Calculations on Fe2Ni9Ag (P4/mmm) with DFT-r2SCAN yield a cell volume (12 atoms) of 135.2 Å³. Calculations on AuSc₃Y₃Si₂ (#189) with vdW-DF3-opt2 yield a cell volume V (Z = 1) of 203.6 Å³. With RPBE, we obtain for B2 CdCa (#221) a unit cell volume of 60.12 Å³ and a number of formula units Z of 1. With DFT-r2SCAN, we obtain for BaAgO2 (P4/mmm) a volume of the conventional unit cell of 66.93 Å³ and a number of formula units Z of 1. With MACE-MPA-0 (machine-learned potential), we obtain for HfZr3C2Si2 (Pm) a volume of the unit cell of 116.5 Å³ and a number of formula units Z of 1. With DFT-r2SCAN, we obtain for CrAsS (#14) a volume of the unit cell of 214.8 Å³ and a number of atoms in the cell of 12. With vdW-DF3-opt2, we obtain for KLiMgTe2 (P3m1) a cell volume V (5 atoms) of 154.0 Å³. Calculations on Cs18Cu5O6Te6 (P-1) with DFT-r2SCAN yield a cell volume V of 1436 Å³ and a number of atoms in the cell of 35. With r2SCAN+rVV10, we obtain for C₁₂H₁₈N₂O₃S (#2) a conventional cell volume of 633.6 Å³ and a number of atoms in the cell of 72. With MACE-MPA-0 (machine-learned potential), we obtain for Sn₂Cu₂Ni (#187) a unit-cell volume (Z = 1) of 83.64 Å³. Calculations on GaNb₆Ti (#38) with DFT-r2SCAN yield a conventional cell volume of 280.8 Å³ and a number of atoms in the cell of 16. Calculations on Ru3AlCo3 (R3m) with DFT-r2SCAN (remark: not the ground state; doubtful) yield a conventional cell volume (hexagonal axes) of 270.1 Å³, a number of formula units Z of 3 and a volume per atom of 12.86 Å³.